First-principles data

Calculations on C₁₄H₂₁N₃OS (space group P-1, no. 2) with HSE06 hybrid DFT yield a calculated energy band gap of 4.87 eV.